Simulation summary

formula & symmetry & system & theory & remark & result \\
\hline
Mg1 O7 S2 & P-1, #2 & negative charge carriers (e⁻) & r2SCAN with spin–orbit coupling & - & 900 K Seebeck coefficient when doped to 1e+18 carriers per cubic centimeter -578 μV K⁻¹; 900 K Seebeck coefficient when doped to 1e+19 carriers per cubic centimeter -381 μV K⁻¹; 900 K Seebeck coefficient when doped to 1e+20 carriers per cubic centimeter -193 μV K⁻¹; 900 K Seebeck coefficient when doped to 1e+21 carriers per cubic centimeter -51 μV K⁻¹ \\
intermetallic RhCuAuIn & Pmmm, #47 & - & r2SCAN meta-GGA & - & n(Rh 4d) per atom summed over filled states 8.6; Rh 4d-band center vs. E_F (occupied states) -2.05 eV; n(Cu 3d) per atom summed over filled states 9.8; Cu 3d-band center vs. E_F (occupied states) -2.61 eV; n(Au 5d) per atom summed over filled states 9.6; Au 5d-band center vs. E_F (occupied states) -5.02 eV \\
Bi6HfO8(PO4)2 & C2 & interstitial H, in the growth that favours it most & r2SCAN with HSE06 band edges & - & energy of defect formation with the Fermi level at the gap centre 0.42 eV \\
Fe2 O1 Te3 Zn2 & P-4m2, #115 & - & r2SCAN and PBEsol+U & - & max. thickness-shear k² 4.3 %; maximum effective transverse piezoelectric stress constant of a clamped thin film 0.53 C/m²; largest energy harvesting figure of merit e_31,f²/ε 1.9 GPa \\
KxNa1−xTaO3 (x = 0.5)/SrTiO3 heterojunction, strained to K0.5Na0.5TaO3 (001) & - & - & a dielectric-dependent hybrid with spin–orbit coupling & - & VBO (first layer relative to the second layer) -0.487 eV; calculated band gap E_g of the first layer 3.946 eV; calculated band gap E_g of the second layer 3.429 eV \\
SrCaTe2 (strontium calcium telluride) & P63/mmc, #194 & - & r2SCAN+rVV10 & - & m_e* 0.44 m_e \\
Ge1 Ni4 Si3 & P21/m, #11 & dilute solid solution of arsenic & r2SCAN meta-GGA & it replaces Ge; with a chemical potential of 0.0 eV for the replaced atom & dissolution energy from the elemental solute 0.19 eV \\
Ge2 Ni4 Si2 Zr3 & Immm, #71 & - & GGA-PBEsol & - & average DOS within approximately ±0.4 eV of the Fermi level 0.408 states/eV per atom; G_H 109.6 GPa; Young's modulus (Voigt–Reuss–Hill average) 272.5 GPa; Poisson's ratio ν_H in the Hill approximation 0.243; longitudinal wave velocity of the polycrystalline aggregate 6.562 km/s; speed of sound (shear waves, polycrystal) 3.822 km/s \\
B2 Cd1 F1 K1 O6 Zn2(0001) surface & P-31c, #163 & top layer KF, then Zn, from the bulk band edges & HSE06 hybrid DFT & - & surface IP 5.90 eV \\
Be4 Se1 Te3 & P-4m2, #115 & - & r2SCAN meta-GGA & - & mean atomic volume 21.2 Å^3/atom \\
SrCaMgH6 (strontium calcium magnesium hydride) & P-3m1, #164 & 2/2 superlattice & LMBJ & - & harmonic mean of the directional hole effective masses 0.679 m_e \\
Al2 Mg1 S2 Se2 & R-3m, #166 & - & r2SCAN+rVV10 & - & formation enthalpy -1.28 eV atom⁻¹ \\
SrRhPtSi2 (strontium rhodium platinum silicide) & I-4m2, #119 & - & r2SCAN meta-GGA & - & C_abs/V of a small sphere in water (400–700 nm) 21 μm²/μm³; C_abs/V of a small sphere in water (700–1350 nm) 6.8 μm²/μm³ \\
CaAl3Si (calcium aluminum silicide) & I4mm, #107 & - & r2SCAN meta-GGA & - & ⟨ε_2^inter⟩ (800–2500 nm) 20 \\
Ir3Pt2Al5 & P4/mmm & +1% biaxial strain in the (001) plane & GGA-PBEsol & - & mean atomic volume 13.8 Å^3/atom \\
CdZn3Te4 & P-43m & - & r2SCAN+rVV10 & - & n(Cd 4d) per atom summed over filled states 10; centre of gravity of the occupied Cd 4d states with respect to the top of the valence band -8.40 eV; n(Zn 3d) per atom summed over filled states 10; centre of gravity of the occupied Zn 3d states with respect to the top of the valence band -6.88 eV; n(Te 5s) per atom summed over filled states 1.9; centre of gravity of the occupied Te 5s states with respect to the top of the valence band -11.09 eV \\